Computed values

* monoclinic C$_4$H$_4$O$_4$Pb (space group P2$_1$/c, #14): r2SCAN+rVV10 hole effective mass along [010] 1.9 m0, hole effective mass m$_h$* at 2° from the (100) normal 3.4 m0, hole eff. mass (2° from c) 9.1 m0
* triclinic Li$_2$Ca$_2$Si$_5$O$_{13}$ (space group P-1, #2): r²SCAN m$_h$ at 7° to [100] 14 m0, hole mass m$_h$ at 7° off the b-axis 42 m0
* orthorhombic potassium lutetium beryllium selenide KLuBeSe$_3$ (space group Cmcm, #63): r2SCAN+rVV10 hole effective mass along [100] 0.22 m0, effective mass of holes in the c direction 3.0 m0, hole effective mass along [010] 3.2 m0
* tetragonal Ba$_3$Pa$_2$O$_5$N$_2$ (space group I4/mmm, #139): r²SCAN in-plane (ab) hole effective mass 4.4 m0, effective mass of holes in the c direction 4.1 m0
* monoclinic cesium barium niobium sulfide CsBaNbS$_4$ (space group P2$_1$/m, #11): r2SCAN+rVV10 hole effective mass along [010] 0.72 m0, m$_h$ at 6° to [100] 4.2 m0, effective mass of holes at 6° to the ab-plane normal 30 m0
* triclinic C$_{11}$H$_{14}$Cl$_2$N$_2$Sn (space group P-1, #2): r2SCAN+rVV10 hole effective mass along a direction 10° from [01−1] 4.0 m0, m$_h$ at 24° to [100] 6.6 m0, hole effective mass along a direction 5° from [1−1−1] 12 m0
* tetragonal barium lead zinc fluoride BaPbZn$_2$F$_8$ (space group I-4, #82): r²SCAN in-plane (ab) hole effective mass 6.3 m0, effective mass of holes in the c direction 2.1 m0
* rhombohedral Ir$_2$(SO$_4$)$_3$ (space group R-3, #148): r²SCAN in-plane (ab) hole effective mass 17 m0, effective mass of holes in the c direction 14 m0
* orthorhombic yttrium tungsten nitride YWN$_3$ (space group Pmc2$_1$, #26): r²SCAN effective mass of holes in the c direction 0.76 m0, hole effective mass along [010] 1.2 m0, hole effective mass along [100] 2.3 m0
* rhombohedral NaAg$_2$SbCl$_6$ (space group R3, #146): r2SCAN+rVV10 in-plane (ab) hole effective mass 4.8 m0, effective mass of holes in the c direction 3.1 m0
* Na3Np4O12 (space group C2/c): r²SCAN hole effective mass along [010] 9.9 m0, m$_h$ at 8° to [100] 49 m0
* triclinic C$_{26}$H$_{36}$MnN$_2$O$_{14}$ (space group P-1, #2): r2SCAN+rVV10 hole mass m$_h$ at 2° off the b-axis 20 m0
* monoclinic potassium zinc uranium nitride KZnUN$_3$ (space group P2$_1$/m, #11): r²SCAN [101] hole mass 0.69 m0, hole effective mass along [010] 3.0 m0, hole effective mass along a direction 15° from [10−1] 21 m0
* triclinic barium iron tin fluoride BaFeSn$_2$F$_8$ (space group P-1, #2): r2SCAN+U m$_h$ at 9° to [100] 34 m0
* rhombohedral Rb$_2$Nb(IO$_3$)$_6$ (space group R-3, #148): r²SCAN in-plane (ab) hole effective mass 24 m0, effective mass of holes in the c direction 30 m0
* triclinic Cu$_6$OF$_{11}$ (space group P1, #1): r²SCAN hole effective mass along a direction 8° from [110] 2.0 m0, hole effective mass along a direction 10° from [1−10] 15 m0
* triclinic KInAs$_2$O$_7$ (space group P-1, #2): r²SCAN hole effective mass along a direction 9° from [101] 12 m0, hole effective mass m$_h$* at 7° from the b* axis 40 m0
* monoclinic cesium cerium neptunium sulfide Cs$_2$Ce$_2$NpS$_6$ (space group C2/m, #12): r2SCAN+rVV10 hole effective mass along [010] 20 m0, hole effective mass along [100] 20 m0
* tetragonal Cs$_2$ReBr$_5$Cl (space group I4mm, #107): r2SCAN+rVV10 in-plane (ab) hole effective mass 3.4 m0, effective mass of holes in the c direction 1.7 m0
* monoclinic KCoBr$_2$F (space group P2$_1$/m, #11): r2SCAN+U+rVV10 hole effective mass along [010] 3.7 m0, effective mass of holes at 15° to the ab-plane normal 20 m0
* monoclinic Zn$_2$Sn$_2$SbAs$_3$ (space group C2, #5): r2SCAN+rVV10 m$_h$ at 19° to [100] 0.11 m0, hole effective mass along [010] 0.32 m0, effective mass of holes at 19° to the ab-plane normal 1.2 m0
* tetragonal sodium thallium titanium fluoride NaTl$_2$TiF$_6$ (space group I4/mmm, #139): r2SCAN+U in-plane (ab) hole effective mass 14 m0
* K2GeBr4 (space group Fdd2): r2SCAN+rVV10 hole effective mass along [100] 8.8 m0, hole effective mass along [010] 9.0 m0, effective mass of holes in the c direction 10 m0
* monoclinic Na$_2$MgGeO$_4$ (space group Pc, #7): r²SCAN hole effective mass along a direction 6° from [10−1] 4.8 m0, hole effective mass m$_h$* at 26° from the (100) normal 9.7 m0, hole effective mass along [010] 15 m0